Computed values

ordered Mg₀.₇₅Hg₀.₂₅Se (space group P4̄3m, no. 215), point defect Cr_Mg / r²SCAN+rVV10 with HSE06 band edges / number of unpaired electrons (q = +2) 2 / number of unpaired electrons (q = +1) 3 / number of unpaired electrons (q = 0) 4
ordered Mg₀.₇₅Hg₀.₂₅O (space group Cmmm, no. 65), point defect Hᵢ / r²SCAN with HSE06 band edges (remark: further charges may be stable) / number of unpaired electrons (q = +1) 0.00 / number of unpaired electrons (q = 0) 1
Ba₄O₃ (space group P4̄3m, no. 215), point defect Va_Ba / r²SCAN+rVV10 with HSE06 band edges (remark: further charges may be stable) / number of unpaired electrons (q = -1) 1 / number of unpaired electrons (q = -2) 0.00
TiFeIrAl (space group F4̄3m, no. 216), point defect C_Al / r²SCAN with HSE06 band edges / number of unpaired electrons (q = +1) 0.00 / number of unpaired electrons (q = 0) 1